Crystal  Space group  Functional  Cell volume V (Z = 1) [Å³]
TiRu2Pt2Al3  P4mm  HSE06 hybrid DFT  112.0